Calculations on La2NiRu2 (Immm) with DFT (r2SCAN) yield a closest Ru–Ru contact distance of 2.43 Å, a shortest Ni–Ru bond length of 2.62 Å and a shortest La–Ni bond length of 3.02 Å. With DFT (r2SCAN), we obtain for Mg6NiRh2 (P4_2/mnm) a shortest Mg–Ni bond length of 2.57 Å and a shortest Mg–Rh bond length of 2.72 Å. With r2SCAN+U+rVV10, we obtain for NaCu2TeCl8 (P-1) a shortest Cu–Cl bond length of 2.23 Å, a shortest Te–Cl bond length of 2.51 Å and a shortest Na–Cl bond length of 2.72 Å. With r2SCAN+U, we obtain for Ca5Co2Sc2O12 (C2) a shortest Co–O bond length of 1.86 Å, a shortest Sc–O bond length of 2.05 Å and a shortest Ca–O bond length of 2.32 Å. With DFT (r2SCAN), we obtain for Fe3Co3Ge2 (Pmmm) a shortest Co–Ge bond length of 2.47 Å, a shortest Fe–Co bond length of 2.47 Å and a closest Fe–Fe contact distance of 2.47 Å. With DFT (r2SCAN), we obtain for Ti3Se4 (P6_3/m) a shortest Ti–Se bond length of 2.55 Å. Calculations on C8H17NSSi (P-1) with r2SCAN+rVV10 yield a shortest H–C bond length of 1.08 Å, a shortest N–C bond length of 1.33 Å, a shortest C–S bond length of 1.68 Å and a shortest Si–C bond length of 1.87 Å. With DFT (r2SCAN), we obtain for Hf3C2N (P-3m1) a shortest Hf–C bond length of 2.26 Å and a shortest Hf–N bond length of 2.33 Å.